Simulation summary

Compound, Space group, Method, Remark, Result
Li3PS4, "Pmn21, #31", r2SCAN+rVV10, -, cell volume 309.6 Å³; number of formula units Z 2; volume per atom 19.35 Å³
TiNi3, Fmmm, HISS+SOC, -, cell volume 180.1 Å³; number of formula units Z 4
SrSnGeO5, "P-1, #2", r²SCAN, -, cell volume 216.8 Å³; number of atoms in the cell 16
Ti2Fe3Sn2, R3m, r²SCAN, -, "cell volume (hexagonal axes, Z = 3) 343.6 Å³"
Sc3SbTe3, Pm-3m, r²SCAN, -, cell volume (Z = 1) 198.7 Å³
Ag2PdH4, I4/mmm, SevenNet-0 (machine-learned potential), doubtful: it relaxed to a cell whose proportions differ from the given one's by over 8%, cell volume (14 atoms) 152.4 Å³
NiCu6, C2/m, r²SCAN, -, cell volume 158.1 Å³; number of formula units Z 2
Sr2HfZrO6, "I4/m, #87", DFT-LDA, -, cell volume 264.7 Å³; number of formula units Z 2
Cr4IrCoSi2, "P-4m2, #115", SevenNet-l3i5 (machine-learned potential), -, cell volume 95.39 Å³; number of atoms in the cell 8
zinc blende GaN, "F-43m, #216", GGA-PBEsol, -, cell volume 90.92 Å³; number of atoms in the cell 8
Sn4GeSiC2, Pm, r²SCAN, -, cell volume 179.9 Å³; number of formula units Z 1
Zr3Ge3N8, "R3, #146", GGA-PBE, -, "cell volume (hexagonal axes, 42 atoms) 578.4 Å³"
PoTeSe4, "C2, #5", r2SCAN+D3(BJ), -, cell volume 697.4 Å³; number of formula units Z 4; volume per atom 29.06 Å³
Sc2GeN, "P63/mmc, #194", MACE-MPA-0 (machine-learned potential), -, cell volume 123.8 Å³; number of formula units Z 2
LiNiUS3, "P21/m, #11", r²SCAN, -, cell volume 223.7 Å³; number of formula units Z 2
CoSn2, "I4/mcm, #140", GGA-PBEsol, -, cell volume (Z = 4) 212.9 Å³